AuGaSe2 (space group Cc) by r2SCAN+rVV10 → shear modulus of elasticity 17.5 GPa, tensile modulus 45.1 GPa, Poisson's ratio σ 0.29, calculated density 7.41 g/cm³, K 32.2 GPa, universal anisotropy index A^U 2.2
PaS6Sr2V (space group P21/c) by HSE06 hybrid DFT → calculated band gap 1.81 eV
iron tetraboride(001) slab (space group Pnnm), film thickness 4.5 Å by r2SCAN meta-GGA (remark: doubtful: a missing or small moment may come from starting with too little spin, or none) → work function 5.42 eV
Ga2N4Sr3 (space group Pnna), T = 300 K by r2SCAN meta-GGA → third-order force as a percentage of the second-order force for classical thermal displacements 16, 4ph percentage of the scattering rate of heat-carrying modes 6, off-diagonal contribution to lattice thermal conductivity in percent 17